Computed values

formula  symmetry  method  result
MnFeGa  P6_3/mmc, No. 194  r2SCAN  unit cell volume (6 atoms) 79.92 Å³; volume per atom 13.32 Å³
CeHf2O6  Pca2_1, No. 29  r2SCAN  unit cell volume 432.0 Å³; number of atoms in the cell 36